Simulation summary

crystal	method	unit-cell volume (Z = 8) [Å³]
andradite (Ca3Fe2Si3O12)	optB86b-vdW	1768